Calculated properties

1. orthorhombic GeSe2 (Fdd2), for T = 300 K: r2SCAN+rVV10 phonon thermal conductivity 0.48 W m-1 K-1, monoisotopic lattice thermal conductivity 0.49 W m-1 K-1, lattice thermal conductivity at a grain size of 100 nm 0.43 W m-1 K-1, lattice thermal diffusivity 0.36 mm²/s, C_V 1.33 MJ/(m³ K), specific-heat-weighted anharmonic phonon linewidth in percent of frequency 4.0
2. tetragonal V2Cu3 (I4/mmm): r²SCAN formation enthalpy 0.1 eV/atom